Simulation summary

Calculations on Pt5NiGe3 [Amm2] (at 6 GPa) with PBEsol+DMFT yield an electronic specific-heat coefficient γ of 5.238 mJ/(mol K²).
With PBEsol+DMFT, we obtain for ScZrRu2 [Fm-3m] an electronic specific-heat coefficient γ of 4.196 mJ/(mol K²).
With PBEsol+DMFT, we obtain for HfMnSb [P4/nmm] an electronic specific-heat coefficient γ of 5.637 mJ/(mol K²).
Calculations on hexagonal Ni3Ta [P63/mmc, hexagonal] with PBEsol+DMFT yield an electronic specific-heat coefficient γ of 6.740 mJ/(mol K²).
With PBEsol+DMFT, we obtain for monoclinic NiRhSi3Ge [P21/m, monoclinic] an electronic specific-heat coefficient γ of 3.030 mJ/(mol K²).
With PBEsol+DMFT, we obtain for cubic InMnNb6 [Pm-3, cubic] an electronic specific-heat coefficient γ of 16.440 mJ/(mol K²).
Calculations on the (001) surface of FeCo2Al8 [Immm] (5.3 Å film) with PBEsol+DMFT (remark: not the ground state) yield an electronic specific-heat coefficient γ of 19.06 mJ/(mol K²).
Experimentally, AlNb2C (MAX phase, P63/mmc) has a Sommerfeld coefficient of 6 mJ/(mol K²) (low-temperature heat capacity). Calculations on rhombohedral AlNb2C [R-3m, rhombohedral] with PBEsol+DMFT yield an electronic specific-heat coefficient γ of 5.488 mJ/(mol K²).